{"formula": "In2Al3P3S3", "sg": "Pmm2, #25", "xc": "N12", "volume of the conventional unit cell [Å³]": 248.5, "number of formula units Z": 1, "volume per atom [Å³]": 22.59}
{"formula": "rock-salt YbS", "sg": "Fm-3m", "xc": "BLYP", "unit cell volume [Å³]": 186.5, "number of atoms in the cell": 8}
{"formula": "Cs3TiS4", "sg": "Pmm2, #25", "xc": "r2SCAN+rVV10", "unit cell volume [Å³]": 526.6, "number of formula units Z": 2}
{"formula": "ZrVSi", "sg": "I4/mmm, #139", "xc": "r2SCAN", "unit-cell volume [Å³]": 197.5, "number of atoms in the cell": 12, "volume per atom [Å³]": 16.46}
{"formula": "MoAl5", "sg": "P6322", "xc": "PET-OMat-S (machine-learned potential)", "cell volume V (12 atoms) [Å³]": 184.5, "volume per atom [Å³]": 15.37}
{"formula": "SrPtCu4", "sg": "P-6m2, #187", "xc": "GAM", "unit cell volume [Å³]": 106.7, "number of formula units Z": 1}
{"formula": "YNiNS", "sg": "R-3m, #166", "xc": "HSE06+D3(BJ)", "unit cell volume (hexagonal axes, 24 atoms) [Å³]": 381.0, "volume per atom [Å³]": 15.87}
{"formula": "V2BeBP", "sg": "P-6m2, #187", "xc": "r2SCAN", "volume of the unit cell [Å³]": 52.15, "number of atoms in the cell": 5}
{"formula": "FeCo3B4", "sg": "Pm, #6", "xc": "PET-OMat-S (machine-learned potential)", "unit cell volume [Å³]": 62.68, "number of atoms in the cell": 8, "volume per atom [Å³]": 7.835}
{"formula": "FrKH2", "sg": "R-3m", "xc": "r2SCAN+rVV10", "volume of the conventional unit cell (hexagonal axes) [Å³]": 327.8, "number of formula units Z": 3, "volume per atom [Å³]": 27.32}
{"formula": "BiPtAlSe4", "sg": "P21/m, #11", "xc": "r2SCAN+rVV10", "conventional cell volume [Å³]": 376.9, "number of formula units Z": 2}
{"formula": "YCu2As2", "sg": "P-3m1, #164", "xc": "optB88-vdW", "unit cell volume (5 atoms) [Å³]": 96.20, "volume per atom [Å³]": 19.24}
{"formula": "Zn3Hg5Se4Te4", "sg": "P1", "xc": "r2SCAN", "cell volume V [Å³]": 474.4, "number of formula units Z": 1}
{"formula": "TeOBr2", "sg": "P21/m, #11", "xc": "r2SCAN+rVV10", "unit-cell volume [Å³]": 205.2, "number of atoms in the cell": 8}
{"formula": "NaGaO2", "sg": "Pna21", "xc": "PBE", "volume of the unit cell (Z = 4) [Å³]": 219.0}
{"formula": "tetragonal copper nitroprusside (FeCuC5N6O)", "xc": "r2SCAN", "unit cell volume [Å³]": 546.9, "number of atoms in the cell": 28}
{"formula": "CaAl2HfO6", "sg": "R32, #155", "xc": "MACE-MPA-0+D3(BJ) (machine-learned potential)", "unit cell volume (hexagonal axes, 30 atoms) [Å³]": 295.6}
{"formula": "FeI3O9", "sg": "P63, #173", "xc": "PBE", "remark": "not the ground state", "volume of the conventional unit cell [Å³]": 408.3, "number of atoms in the cell": 26}
{"formula": "CrFeH", "sg": "Pmma", "xc": "rVV10", "unit cell volume [Å³]": 48.14, "number of formula units Z": 2, "volume per atom [Å³]": 8.024}
{"formula": "BeCuGaS3", "sg": "Cm, #8", "xc": "PBEsol", "conventional cell volume [Å³]": 201.6, "number of formula units Z": 2, "volume per atom [Å³]": 16.80}
{"formula": "KSnSb", "sg": "P3m1, #156", "xc": "HSE06", "cell volume V (Z = 1) [Å³]": 110.9}
{"formula": "ordered Ge0.2Si0.8C", "sg": "I-4m2, #119", "xc": "LDA", "unit cell volume [Å³]": 210.8, "number of atoms in the cell": 20, "volume per atom [Å³]": 10.54}
{"formula": "CuScSe2", "sg": "I41/amd, #141", "xc": "PET-MAD-S 1.6 (machine-learned potential)", "cell volume V (Z = 4) [Å³]": 321.0}
{"formula": "ScNbO4", "sg": "C2/c, #15", "xc": "r2SCAN", "volume of the unit cell [Å³]": 263.2, "number of atoms in the cell": 24}
{"formula": "Y2Al3S6", "sg": "C2, #5", "xc": "r2SCAN", "unit-cell volume [Å³]": 449.7, "number of atoms in the cell": 22, "volume per atom [Å³]": 20.44}
{"formula": "GeO2", "sg": "P-62c, #190", "xc": "HSE06", "volume of the conventional unit cell [Å³]": 314.3, "number of atoms in the cell": 18}
{"formula": "Sr3NiGa3", "sg": "C2/m, #12", "xc": "r2SCAN", "volume of the conventional unit cell (Z = 4) [Å³]": 748.7}
{"formula": "Ag2Au3Zn", "sg": "P4/mmm, #123", "xc": "r2SCAN", "volume of the unit cell [Å³]": 100.7, "number of atoms in the cell": 6}
{"formula": "Ag2PbO2", "sg": "C2/c, #15", "xc": "SevenNet-0 (machine-learned potential)", "cell volume V [Å³]": 380.7, "number of formula units Z": 4, "volume per atom [Å³]": 19.03}
{"formula": "LuZnGa5", "sg": "P4/mmm", "xc": "r2SCAN", "volume of the conventional unit cell [Å³]": 128.0, "number of atoms in the cell": 7}
{"formula": "FeSi-type PtAl", "xc": "r2SCAN+rVV10", "volume of the conventional unit cell (Z = 4) [Å³]": 115.2}
{"formula": "TaAl2", "sg": "P6/mmm, #191", "xc": "TM", "unit cell volume (Z = 1) [Å³]": 47.68}